Simulation summary

crystal	space group	theory	result
LaMgRh	Pnma	r²SCAN	La 5d partial density of states at the Fermi level per eV per La atom 0.72; La 4f partial density of states at the Fermi level per eV per La atom 0.077; Rh 4d partial density of states at the Fermi level per eV per Rh atom 0.23
SrPd2InSn	P4/nmm	PBEsol	cell volume per atom 23 Å3/atom
HfFeCu₂	Fm3̄m	r²SCAN	heat of formation 0.0 eV atom⁻¹
La₄SiSbSe₂	P2/m	r2SCAN+rVV10	single-crystal elastic constant C46 20.1 GPa